DFT results

1. Y6PdAs2Se3 [C2/m, #12]: DFT (r2SCAN) As 4p-band center vs. E_F (occupied states) -3.16 eV, 4p orbital population per Se atom (occupied states) 4.7, Se 4p-band center vs. E_F (occupied states) -4.72 eV
2. ZnIn5S8 [F-43m, #216]: DFT (r2SCAN) S 3p-band center vs. E_F (occupied states) -4.56 eV